Calculated properties

compound & space group & functional & result \\
\hline
Ti$_2$CSb & R$\bar{3}$m & LAK & unit-cell volume (hexagonal axes, 12 atoms) 187.4 Å³; volume per atom 15.62 Å³ \\
CdSe (cadmium selenide) & Pmmn & GGA-PBEsol & unit-cell volume (Z = 6) 369.3 Å³ \\
SnO$_2$ (tin dioxide) & P3$_2$21 & MACE-MPA-0+D3(BJ) (machine-learned potential) & unit-cell volume (Z = 3) 142.3 Å³ \\
Sr$_7$LaPt$_2$ & C2/m & r²SCAN & unit-cell volume (40 atoms) 1842 Å³ \\
ScPt$_2$Zn & P4/mmm & PET-OMAD-S (machine-learned potential) & unit-cell volume 62.37 Å³; number of atoms in the cell 4; volume per atom 15.59 Å³ \\
HfZrAs & Pnnm & r²SCAN & unit-cell volume (36 atoms) 718.6 Å³ \\
HfTiCN & I41md & PET-MAD-S 1.6 (machine-learned potential) & unit-cell volume 176.4 Å³; number of formula units Z 4; volume per atom 11.02 Å³ \\
CaCo$_2$ & Fd$\bar{3}$m & r²SCAN & unit-cell volume 375.6 Å³; number of formula units Z 8 \\
NaBiHf2O6 & P4/mmm & GGA-PBEsol & unit-cell volume (10 atoms) 136.0 Å³; volume per atom 13.60 Å³ \\
La$_4$GeTe$_3$ & I4/mmm & r²SCAN & unit-cell volume (16 atoms) 537.1 Å³ \\
RaCa$_2$O$_3$ & P$\bar{3}$m1 & r²SCAN & unit-cell volume 99.96 Å³; number of atoms in the cell 6 \\
NiTi$_2$ & Fm$\bar{3}$m & MACE-MPA-0 (machine-learned potential) & unit-cell volume 194.7 Å³; number of formula units Z 4 \\
K2GeSeTe & P21/m & r²SCAN & unit-cell volume 364.5 Å³; number of atoms in the cell 10; volume per atom 36.45 Å³ \\
W$_2$GeSi$_3$ & I4$_1$md & r²SCAN & unit-cell volume 332.1 Å³; number of formula units Z 4 \\
Ta$_2$Fe$_3$Ge & P6$_3$/mmc & r2SCAN+rVV10 & unit-cell volume (12 atoms) 161.9 Å³ \\
ZnSn(BO$_3$)$_2$ & R$\bar{3}$ & r²SCAN & unit-cell volume (hexagonal axes) 289.2 Å³; number of atoms in the cell 30 \\
Ru$_3$PtCu$_2$Al$_6$ & I4mm & TM & unit-cell volume (Z = 2) 315.9 Å³ \\
In$_2$GaAl$_3$As$_6$ & C222 & r²SCAN & unit-cell volume (Z = 2) 589.7 Å³ \\
ScTaIr2 & Pm & DFT-LDA & unit-cell volume (4 atoms) 62.75 Å³ \\
ThIrIn & Pnma & r²SCAN & unit-cell volume (12 atoms) 272.9 Å³ \\
Cd$_2$Zn$_3$S$_3$Se$_2$ & R3m & GGA-PBEsol & unit-cell volume (hexagonal axes) 680.1 Å³; number of atoms in the cell 30 \\
InAlIrO6 & P-31c & r²SCAN & unit-cell volume (18 atoms) 196.6 Å³; volume per atom 10.92 Å³ \\
Cd$_3$SiO$_5$ (tricadmium silicate) & P4/nmm & r²SCAN & unit-cell volume (Z = 2) 232.9 Å³ \\
Lu$_2$NiSn$_6$ & Cmmm & r²SCAN & unit-cell volume (Z = 2) 420.1 Å³ \\
ordered AlP$_{0.5}$As$_{0.5}$ & Ima2 & GGA-PBEsol & unit-cell volume (32 atoms) 692.9 Å³ \\
Ga$_4$CO$_4$ & I$\bar{4}$ & HSE & unit-cell volume 234.1 Å³; number of formula units Z 2; volume per atom 13.01 Å³ \\
Ca$_2$AgAu$_5$Ga$_4$ & Immm & PET-MAD-S 1.6 (machine-learned potential) & unit-cell volume (24 atoms) 465.4 Å³ \\
LaPd2Ge2 & I4/mmm & r2SCAN+rVV10 & unit-cell volume (Z = 2) 193.1 Å³ \\
MgCdHg$_2$S$_4$ & Pm & r²SCAN & unit-cell volume 200.0 Å³; number of formula units Z 1 \\
LiLuSe$_2$ & R$\bar{3}$m & GGA-PBEsol & unit-cell volume (hexagonal axes, Z = 3) 256.0 Å³ \\
PbSiGe$_3$O$_9$ & P$\bar{6}$c2 & r²SCAN & unit-cell volume (Z = 2) 370.4 Å³ \\
BaPtSi & P2$_1$3 & CHGNet 0.3.0 (machine-learned potential) & unit-cell volume 303.6 Å³; number of atoms in the cell 12 \\